Simulation summary

Compound; Symmetry; Theory; Remark; Result
RbAmTe2; R-3m; r2SCAN+rVV10; -; total magnetic moment 6.0 μB per formula unit
Ba₂ThPoO₆; P2₁/c; r²SCAN; -; total magnetic moment per formula unit 0.00 μB
Co₃PtNi₂; P3m1; PBEsol; another spin order may be lower; magnetic moment per formula unit 6.52 μB
Ga₂TaO₃; P-31m; r2SCAN+rVV10; -; total magnetic moment per formula unit 0.00 μB
SmCrO₃; Pnma; LDA; "in its own antiferromagnetic order; 4f moments left out"; magnetic moment 0.00 μB per formula unit
Sc3CoAg2; P4/mmm; WC; -; magnetic moment 0.43 μB per formula unit
CoZrF₆; I4/m; r²SCAN; another spin order may be lower; magnetic moment 3.00 μB per formula unit
Ba₂La₂MgW₂O₁₂; R-3; r²SCAN; -; total spin moment per formula unit 0.00 μB
Co₂PtNi; Pmmm; LDA; another spin order may be lower; total spin moment 4.69 μB per formula unit
IrF₅; C2/c; r2SCAN+rVV10; -; net magnetic moment per formula unit 0.00 μB
MnSn6; Cmcm; TM; another spin order may be lower; total magnetic moment 3.41 μB per formula unit
Sr₄CuO₅; I4/m; PBEsol; another spin order may be lower; magnetic moment per formula unit 1.0 μB
Y2Ni2I; P63/mmc; r2SCAN+rVV10; the magnetic order is undecided; net magnetic moment 0.16 μB per formula unit
CuV2S4; Fd-3m; SCAN; -; net magnetic moment per formula unit 3.00 μB
Cs₂Ag₃In; Pmma; r²SCAN; -; net moment per formula unit 0.00 μB
Pt₁₆Sn₁₅S₁₇; R3; r²SCAN; -; magnetic moment 0.00 μB/formula unit
TiW₂NbCo₈; P3m1; PBEsol; doubtful; net magnetic moment 0.36 μB per formula unit
AsP; R3m; r2SCAN+rVV10; -; magnetic moment 0.00 μB/formula unit
Pd₄NiAu; P4/mmm; r2SCAN-L; "doubtful; another spin order may be lower"; net moment 1.89 μB/formula unit
Fe₂Co₉Pd; P3m1; r²SCAN; another spin order may be lower; total magnetic moment 21.20 μB per formula unit
Mn7C; C2/m; r²SCAN; -; magnetic moment per formula unit 3.09 μB
Ti₂MoCd; Fm-3m; r2SCAN+rVV10; -; total spin moment per formula unit 0.00 μB
Sr₃Al₂O₆; I4/mmm; r2SCAN+rVV10; -; net moment 0.00 μB/formula unit
CdCoSe₂; Cm; PBEsol; -; magnetic moment 0.00 μB per formula unit
Y₁₂Co₆Au; Im-3; r²SCAN; -; net magnetic moment 0.78 μB per formula unit
Co2In3; C2/m; r²SCAN; -; magnetic moment per formula unit 0.00 μB
RbMgNpBr6; P-31c; r2SCAN+rVV10; -; magnetic moment 4.00 μB per formula unit
MnFePtCo; P4mm; PBE; another spin order may be lower; magnetic moment 8.92 μB/formula unit
In₂TaSe₂; R3m; r²SCAN; -; magnetic moment per formula unit 0.00 μB
Rb3GdI6; R3; PBE; -; magnetic moment 7.0 μB/formula unit
RuSi2; Cmce; r2SCANh; -; magnetic moment per formula unit 0.00 μB
scheelite-type RbTcO₄; -; HSEsol; -; magnetic moment 0.00 μB/formula unit